Simulation summary

[r²SCAN] tetragonal VCu3Zn2 (P4/mmm, No. 123): resistivity times mean free path along worst axis = 18.7 ×10⁻¹⁶ Ω m²
[r²SCAN] cubic PdPt7 (Fm-3m, No. 225) (remark: metallic, and in good metals electrons carry most of the heat): electronic thermal conductivity by Wiedemann Franz at 300 K = 64 W/(m K), bulk over shear modulus = 4.26, longitudinal sound speed = 4.08 km/s, transverse sound speed = 1.72 km/s, mean sound speed = 1.95 km/s, Debye temperature = 234 K, minimum lattice thermal conductivity = 0.68 W/(m K)
[r²SCAN] orthorhombic SrGeO2S (Cmcm, No. 63): gap slope with pressure = 62.1 meV/GPa, calculated gap slope with log volume = -3.39 eV, calculated least direct gap slope with log volume = -3.39 eV, hydrostatic bulk modulus = 54.6 GPa
[PBEsol+DMFT] tetragonal ScMnCo2C (P4/mmm, No. 123): largest lasting moment of a d shell in the paramagnet = 1.288 μB, largest instantaneous moment of a d shell = 2.199 μB, mass enhancement of the quasiparticles = 2.334
[r²SCAN] orthorhombic SrAl3 (Pmmn, No. 59): states at the Fermi level per eV per atom of its element (Sr 4d) = 0.39, states at the Fermi level per eV per atom of its element (Al 3p) = 0.24
[r2SCAN+SOC] BaSrTe4 (P4/nbm), electrons (remark: The undoped crystal's own electrons and holes change the coefficient by 10 μV/K or more up to 10¹⁸ per cm³ at 600 K and up to 10¹⁹ at 900 K, and the second set's often at heavier doping and lower temperature too. Those values hang on the gap, and on giving electrons and holes the same relaxation time. r2SCAN usually makes a gap too narrow. HSE06 gives these bands a gap of 0.94 eV): Seebeck coefficient at 900 K (doping 1e+18 per cm³) = -85 μV/K, Seebeck coefficient at 900 K (doping 1e+19 per cm³) = -406 μV/K, Seebeck coefficient at 900 K (doping 1e+20 per cm³) = -366 μV/K, Seebeck coefficient at 900 K (doping 1e+21 per cm³) = -182 μV/K
[r2SCAN with HSE06 band edges] orthorhombic Cs2SO4 (Pnma, No. 62), Cs vacancy (V_Cs), 4c site (0.33, 0.25, 0.91) (remark: further charges may be stable): zero phonon line (electron capture at charge 0) = 5.43 eV, relaxation energy (electron capture at charge 0) = 1.28 eV, mean phonon energy (electron capture at charge 0) = 78 meV, classical barrier to nonradiative capture (electron capture at charge 0) = 3.34 eV, emission peak if radiative (electron capture at charge 0) = 4.14 eV, emission width at 300 K (electron capture at charge 0) = 0.78 eV
[r²SCAN] orthorhombic CaAu5Ge2 (Immm, No. 71): permittivity at 633 nm (ε1) = -7.2, permittivity at 633 nm (ε2) = 21
[r2SCAN with HSE06 band edges] LiNbO3-type ZnSnO3 (R3c, No. 161), Sn antisite on the Zn site (Sn_Zn), under the most favorable growth conditions for the defect (remark: further charges may be stable): formation energy with Fermi level at valence band top (charge +2) = -5.33 eV, formation energy with Fermi level at valence band top (charge +1) = -2.24 eV
[r²SCAN] tetragonal HfPd5Al (P4/mmm, No. 123): field gradient Vzz (Hf) = -4.58 ×10²¹ V/m², field gradient's asymmetry (Hf) = 0.00, quadrupole coupling size (Hf) = 374 MHz, highest NQR line (Hf) = 80.1 MHz, field gradient Vzz (Al) = -0.30 ×10²¹ V/m², field gradient's asymmetry (Al) = 0.00
[rev-vdW-DF2] trigonal Ag3Al2GaSe6 (P31m, No. 157): mean electron mass = 0.06 electron masses
[r²SCAN] Nd2Ta2O7Cl2 (C2/m): hole mass (along b) = 1.3 m_e, hole mass (at 16° from a) = 3.5 m_e, hole mass (at 16° from the normal to the ab plane) = 12 m_e
[HSE] AgCuHgSnSe4 (Aem2) (remark: doubtful: it includes the strain energy of another functional's geometry): energy of formation = -0.3 eV per atom
[r2SCAN with HSE06 band edges] Tb3CuSnS7 (P63), Zr on Tb's site, in the growth that favours it most: formation energy with Fermi level in mid gap = 0.97 eV
[r2SCAN+rVV10] tetragonal Cd3ZnTe4 (I-42m, No. 121): density = 5.77 g/cm³, energy above competing phases = 4 meV/atom, cohesive energy = 2.48 eV/atom
[r²SCAN] orthorhombic PdPtGe2 (Pmn2_1, No. 31): volume = 16 Å³ per atom